compound  space group  functional  work function [eV]
YMg4Pd(001) surface  Cmcm, No. 63  r²SCAN  3.3